Calculated properties

MACE-MPA-0 (machine-learned potential) gives YGdO3 [P3m1] a volume of the conventional unit cell of 70.69 Å³ and a number of atoms in the cell of 5.

DFT (PBE) gives ZnWO4 [P2/c] a unit cell volume of 137.2 Å³, a number of atoms in the cell of 12 and a volume per atom of 11.44 Å³.

vdW-DF-cx predicts that Li2MgGa [Fm-3m] has a unit cell volume of 271.8 Å³ and a number of atoms in the cell of 16.

HSE06 hybrid DFT gives SrVO3 [P2_1/m, monoclinic] a cell volume V (Z = 2) of 151.6 Å³.

r2SCAN meta-GGA gives Mg2Pd3Ga [Cmmm] a unit cell volume (24 atoms) of 366.0 Å³.

PET-OMAD-S (machine-learned potential) gives Ti2NbCo8Al [Fmmm, orthorhombic] a cell volume of 1106 Å³ and a number of formula units Z of 8.

MACE-MPA-0 (machine-learned potential) predicts that Na4Y2ScInS8 [C2/m, monoclinic] has a unit cell volume of 709.6 Å³ and a number of atoms in the cell of 32.

CHGNet 0.3.0 (machine-learned potential) predicts that zincblende ZnO has a conventional cell volume (Z = 4) of 99.25 Å³.

r2SCAN meta-GGA predicts that NbSb [P213] has a unit-cell volume (Z = 4) of 160.8 Å³.

r2SCAN meta-GGA gives NiRhZnGa [F-43m, cubic] a unit-cell volume of 202.2 Å³, a number of formula units Z of 4 and a volume per atom of 12.64 Å³.

r2SCAN+rVV10 gives CsLiBr2 [P4/nmm, tetragonal] a volume of the conventional unit cell of 258.3 Å³, a number of formula units Z of 2 and a volume per atom of 32.29 Å³.

r2SCAN meta-GGA predicts that CaY3Si8CN13 [P3, trigonal] has a unit cell volume (Z = 1) of 302.4 Å³.

MACE-MPA-0 (machine-learned potential) predicts that ordered Hf0.5Ti0.5ZrO [Cm, monoclinic] has a unit-cell volume (24 atoms) of 360.4 Å³.

r2SCAN meta-GGA gives TiNbNi2Si4 [P4mm, tetragonal] a unit cell volume (8 atoms) of 107.9 Å³.

PET-OMat-S (machine-learned potential) gives LiAgHgSnS3Te [Cm, monoclinic] a conventional cell volume of 860.0 Å³ and a number of formula units Z of 4.

DFT (PBEsol) predicts that CaLaTeSe [R3m, rhombohedral] has a cell volume (hexagonal axes, 12 atoms) of 346.0 Å³ and a volume per atom of 28.83 Å³.

DFT (PBEsol) predicts that ZrIrAs [Imm2, orthorhombic] has a unit cell volume of 204.2 Å³, a number of formula units Z of 4 and a volume per atom of 17.02 Å³.

DFT (PBEsol) gives Ge3Si3C2 [Pm] a unit cell volume of 129.0 Å³ and a number of formula units Z of 1.

DFT (PBEsol) gives AuSbSe2 [R-3m, rhombohedral] a volume of the conventional unit cell (hexagonal axes) of 359.7 Å³, a number of atoms in the cell of 12 and a volume per atom of 29.97 Å³.

r2SCAN meta-GGA predicts that LiPtAl2 [Fm-3m, cubic] has a unit cell volume of 221.1 Å³, a number of atoms in the cell of 16 and a volume per atom of 13.82 Å³.

r2SCAN meta-GGA gives ordered Ga0.5Al0.5Sb [Pmm2, orthorhombic] a volume of the conventional unit cell of 350.5 Å³, a number of atoms in the cell of 12 and a volume per atom of 29.21 Å³.

r2SCAN meta-GGA gives SrNb2O6 [C2/c] a unit cell volume (36 atoms) of 464.8 Å³.

r2SCAN meta-GGA gives ScMoGe [P-62m] a volume of the unit cell (Z = 3) of 157.4 Å³.

r2SCAN+rVV10 gives Al3AsP2 [Cc, monoclinic] a unit-cell volume of 506.6 Å³ and a number of formula units Z of 4.

DFT-LDA gives InGa3S4 [P3m1, trigonal] a conventional cell volume of 172.0 Å³, a number of formula units Z of 1 and a volume per atom of 21.50 Å³.

DFT (PBEsol) predicts that Ca3MgTe4 [Pm-3m, cubic] has a unit-cell volume (Z = 1) of 240.5 Å³.

HSE06 hybrid DFT predicts that BaSnO2 [P2_1/c, monoclinic] has a unit-cell volume (Z = 4) of 317.0 Å³.

revPBE predicts that half-Heusler HfNiSn has a cell volume (Z = 4) of 232.6 Å³.

r2SCAN meta-GGA predicts that Mn3Pt5Zn2 [P4/m, tetragonal] has a conventional cell volume (Z = 2) of 290.0 Å³.

r2SCAN+D3(BJ) gives paraelectric SbSI [Pnma] a cell volume (Z = 4) of 361.4 Å³.

r2SCAN+rVV10 predicts that BaSn2S3 [P2_1/m, monoclinic] has a conventional cell volume (Z = 6) of 969.1 Å³.

r2SCAN0 predicts that Ba4ZrO6 [R-3c] has a volume of the conventional unit cell (hexagonal axes, 66 atoms) of 1199 Å³.